Simulation summary

With PBE0, we obtain for AgHg2GaSe4 (space group I-42m, tetragonal) a calculated band gap of 1.2 eV.

Calculations on ZnIn6Ga3 (space group P21/c, monoclinic) with r2SCAN yield a calculated band gap of 0.0 eV.